DFT results

Compound; Space group; System; Functional; Remark; Result; experiment
Sr3Rh2Zn; R-3c; -; DFT-r2SCAN; -; "hyperbolic bandwidth 0.00 eV; mean ε2 over 800–2500 nm (interband only, no Drude term) 15"; -
ottemannite Sn2S3; Pnma; (100) slab, Sn (out of SnS) termination above S (out of SnS), S, Sn (out of SnS), S (out of SnS) and SnS; r2SCAN+rVV10; -; γ_surf 0.34 J/m²; -
NaScTi2O6; R3; -; DFT-r2SCAN; -; "lattice parameter a 5.256 Å; cell parameter along the c axis 13.72 Å; density 3.941 g/cm³; nearest-neighbor distance averaged over all atoms 1.931 Å; avg. distance from Ti to its 3 NNs 1.867 Å"; -
SnGeSi2; I-42d; -; HSE06 with spin–orbit coupling; -; "conductivity-to-relaxation-time ratio (undoped, a direction, 600 K) 0.00056 ×10¹⁸ per Ω m s; conductivity-to-relaxation-time ratio (undoped, a direction, 900 K) 0.027 ×10¹⁸ per Ω m s; c-axis electrical conductivity per relaxation time σ/τ of the undoped material at 600 K 0.00041 ×10¹⁸ per Ω m s; c-axis electrical conductivity per relaxation time σ/τ of the undoped material at 900 K 0.022 ×10¹⁸ per Ω m s"; -
LaVO3; -; slab cut parallel to the (100) plane, ~8 Å thick, outermost O replaced by S; HSEsol; -; highest spin moment of any atom 1.591 μB; -
LuBi3O6; P-1; -; r2SCAN+U; -; net spin moment 0.00 μB per atom; -
Ba3MgSb2O9; P6_3/mmc; calculated at 300 K; DFT-r2SCAN; -; "phonon thermal conductivity along the a axis 3.1 W/m-K; lattice thermal conductivity κ_l in the b direction 3.1 W/m-K; lattice thermal conductivity κ_l in the c direction 3.4 W/m-K"; -
TiWSi4; P4/mmm; spin-orbit: if heavy; the bands' velocities (r2SCAN, with PBEsol's spin-orbit correction); -; unscreened plasma frequency (r2SCAN, spin-orbit corrected where applicable) 4.58 eV; -
TlV2S4; Imm2; -; DFT-r2SCAN; -; VB1–VB2 splitting in the spin channel of the VBM 0.41 eV; -
Ir3PtGe4; Pm; -; DFT-r2SCAN; -; single-crystal elastic constant C46 -2.5 GPa; -
C14H19CrNO2S2; P-1; -; r2SCAN+rVV10; -; "modulus of the chromium nuclear quadrupole coupling e²Qq/h 15.4 MHz; highest nuclear quadrupole resonance frequency of chromium 7.97 MHz"; -
Ag2BeSnSe4; I-42m; nitrogen-on-selenium substitution, defect formation energy minimized over growth conditions; r2SCAN+rVV10 with HSE06 band edges; -; E_form (E_F at midgap) 2.80 eV; -
Li2SrPbBr6; R3; -; r2SCAN shifted to the HSE06 gap with spin–orbit coupling; -; "refractive index n (λ → ∞) 1.96; ε_∞ 3.85; n(589 nm) 2.04; static electronic birefringence 0.044; birefringence at 589 nm 0.053; V_d 17"; -
P2S7; P21/c; (100) surface, ending in S over S, P, S, S and S, from the bulk band edges; r2SCAN+rVV10; -; surface electron affinity (EA) 4.27 eV; -
Cs2PrBiS4; P2/m; -; r2SCAN+rVV10; -; "electron effective mass along b 0.20 mₑ; electron effective mass along an axis tilted 15 degrees from [101] 0.70 mₑ; electron effective mass along an axis tilted 6 degrees from [10−1] 1.7 mₑ"; -
FeMn2Pt; P4/mmm; -; DFT-PBEsol; doubtful; "c12 175.4 GPa; c13 127.7 GPa; c33 351.2 GPa; c44 201.4 GPa; highest spin moment of any atom 1.914 μB; ν_VRH 0.204"; -
Li2BaEr4Te6; R3m; -; DFT-r2SCAN; -; CIELAB a* − b* 15; -
ZrIrGa5; P4/mmm; -; DFT-HSE06; -; DOS within ~0.4 eV of E_F 0.302 states/eV per atom; -
ZrTi3Nb3; P21/m; -; DFT-r2SCAN; -; net spin moment 0.00 μB per atom; -
Ba2Y2O5; C2/m; magnesium-on-yttrium substitution; r2SCAN with HSE06 band edges; -; "ZPL (e⁻ capture at q = 0) 3.35 eV; d_FC (electron capture, initial charge state 0) 1.25 eV; ⟨ħω⟩ (e⁻ capture, initial q = 0) 46 meV; lower limit of the Huang-Rhys parameter for electron capture at q = 0 27.0; classical NMP barrier (e⁻ capture, initial charge state 0) 0.87 eV; vertical emission energy for radiative electron capture by the 0 state 2.09 eV"; -
BaMn2Se3; Cmcm; -; r2SCAN+rVV10; -; "5p-projected electron count per Ba site in the occupied bands 6.0; centre of gravity of the occupied Ba 5p states with respect to the top of the valence band -13.17 eV; 3d-projected electron count per Mn site in the occupied bands 5.4; centre of gravity of the occupied Mn 3d states with respect to the top of the valence band -3.10 eV; 4p-projected electron count per Se site in the occupied bands 5.2; centre of gravity of the occupied Se 4p states with respect to the top of the valence band -2.77 eV"; -
In2GaAsSb2; P-4m2; at 6 gigapascals; PET-MAD-S 1.6 (machine-learned potential); without LO-TO splitting; top zone-centre optical mode 246 cm⁻¹; -
Rb2Co(H2P2O7)2·2H2O; P-1; -; r2SCAN+U; -; Weiss temperature -0.42 K; -
CoNiCu3Al5; P4mm; -; r2SCAN+rVV10; -; "DOS within ~0.4 eV of E_F 0.201 states/eV per atom; spin polarization around the Fermi energy 9.18 %; highest spin moment of any atom 0.850 μB"; -
Cs3Ti2S2Br7; Cmcm; -; r2SCAN with independent particles and HSE06's gap, at long wavelengths; -; "long-wavelength birefringence in the independent-particle approximation 0.214; independent-particle refractive index in the long-wavelength limit 2.07"; -
MnAl3; I4/mmm; -; DFT-r2SCAN; -; "density 3.92 g/cm³; formation energy with respect to competing phases 4 meV atom⁻¹; cohesive energy 3.72 eV per atom; DOS(E_F) 0.40 per eV per atom"; MnAl3 (phase not stated): density 3.896 g/cm³ (X-ray)
Fe2As3Te; Pm; -; DFT-r2SCAN; -; "Fe–As nearest-neighbor distance 2.32 Å; Fe–Te nearest-neighbor distance 2.48 Å"; -
PbZrO3(100) on a rhombohedral MoS2(0001) substrate; -; -; r2SCAN+rVV10; -; "ideal work of separation (W_sep) 0.31 J/m²; minimum distance across the interface d_min 2.88 Å; interface dipole -0.02 eV"; -
Cr2PaMoO8; C2; -; r2SCAN+U; -; "hole effective mass m_h* at 11° from the (001) normal 1.3 mₑ; m_h* (∥ b) 3.8 mₑ; hole effective mass at 11° from the a axis 16 mₑ"; -
CoGe2; Cmce; (210) slab, spin polarization neglected; DFT-PBEsol; -; γ_surf 1.34 J/m²; -
LaCu3; Cmcm; -; DFT-r2SCAN; -; "weighted surface energy γ̄ (Wulff shape) 1.082 J/m²; relative area of the most exposed facet family in the Wulff construction 32 %; flatness of the minimum-surface-energy crystal shape 1.11; elongation of the equilibrium morphology 1.08; sphericity of the equilibrium crystal shape 0.95; 5 nm particle formation energy 0.009 eV per atom"; -
Pd3V2S8; P-3m1; two-dimensional structure, 1 layer thick; HSE06+D3; -; cleaving energy 0.28 J/m²; -